Computed values

rock-salt TaC (Fm-3m) by optB88-vdW → conventional cell volume 89.22 Å³, number of atoms in the cell 8
Y$_2$ScP$_3$ (P-3m1, no. 164) by DFT-r2SCAN → conventional cell volume 129.2 Å³, number of formula units Z 1, volume per atom 21.53 Å³
ScYO3 (P3m1) by DFT-PBE → conventional cell volume 62.99 Å³, number of formula units Z 1
Ni$_{15}$Al$_4$As (P4/mmm, no. 123) by DFT-r2SCAN → conventional cell volume (Z = 1) 220.0 Å³
BiSCl (Pnma) by r2SCAN+rVV10 → conventional cell volume (12 atoms) 321.8 Å³
Lu$_2$CoGa$_8$ (P4/mmm, no. 123) by DFT-PBEsol → conventional cell volume 184.0 Å³, number of atoms in the cell 11
YH$_2$Cl (Cmcm, no. 63) by r2SCAN+rVV10 → conventional cell volume 230.4 Å³, number of atoms in the cell 16, volume per atom 14.40 Å³
Hf$_4$C$_2$GeZn (P-6m2, no. 187) by r2SCAN+SOC → conventional cell volume 128.2 Å³, number of formula units Z 1
HfGeO$_4$ (Pmmm, no. 47) by DFT-r2SCAN → conventional cell volume 133.0 Å³, number of atoms in the cell 12
ordered CuFeCoSn$_{1.5}$Ge$_{0.5}$ (Pmm2, no. 25) by PET-OMat-S (machine-learned potential) → conventional cell volume 150.8 Å³, number of atoms in the cell 10
PbCdSSe (P-6m2, no. 187) by rev-vdW-DF2 → conventional cell volume (Z = 2) 264.9 Å³
CuZn$_3$ (I4/mmm, no. 139) by DFT-HSE06 → conventional cell volume 110.1 Å³, number of atoms in the cell 8
vacancy-ordered double perovskite Cs$_2$SnBr$_6$ by PET-OMat-S (machine-learned potential) → conventional cell volume 1433 Å³, number of formula units Z 4
Al$_3$Y$_3$AgCuIn (P-6, no. 174) by DFT-PBEsol → conventional cell volume (9 atoms) 184.5 Å³, volume per atom 20.50 Å³
SnHgBe2Te4 (P3m1) by DFT-PBEsol → conventional cell volume (Z = 1) 229.6 Å³
MgMoO$_4$ (P2$_1$/c, no. 14) by r2SCANh+SOC → conventional cell volume 635.8 Å³, number of atoms in the cell 24
CO$_2$ phase I by HSE06+D3 (remark: doubtful: two programs disagree under rVV10) → conventional cell volume (Z = 4) 181.6 Å³
Ca$_2$PdH$_4$ (I4/mmm, no. 139) by PET-OMAD-S (machine-learned potential) → conventional cell volume 167.3 Å³, number of atoms in the cell 14
Mg$_8$Al$_{16}$O$_{31}$ (R3m, no. 160) by DFT-r2SCAN → conventional cell volume (hexagonal axes, 165 atoms) 1582 Å³, volume per atom 9.590 Å³
NaMg$_4$Sc (F-43m, no. 216) by SevenNet-0 (machine-learned potential) → conventional cell volume 611.5 Å³, number of formula units Z 4
Sr$_2$RhN$_2$ (I4/mmm, no. 139) by DFT-r2SCAN → conventional cell volume 189.6 Å³, number of atoms in the cell 10
In$_2$ZrSe$_3$ (P2$_1$/m, no. 11) by HSEsol → conventional cell volume (Z = 2) 320.6 Å³
Hf$_2$Ag$_3$B$_3$ (Amm2, no. 38) by DFT-r2SCAN → conventional cell volume 2144 Å³, number of formula units Z 20
In$_3$GaSe$_3$S (Cm, no. 8) by r2SCAN+D3(BJ) → conventional cell volume 439.6 Å³, number of formula units Z 2, volume per atom 27.48 Å³